Li₃AuN₄ (space group P3̄m1) by PBE → density ρ 5.06 g/cm3, energy above the lowest-energy combination of other phases -7 meV per atom, cohesive energy of the solid 3.89 eV per atom, density of states at the Fermi level 0.26 per eV per atom
NH₄Cl₃ (space group Pnma) by optB86b-vdW → atomic volume 14 A^3/atom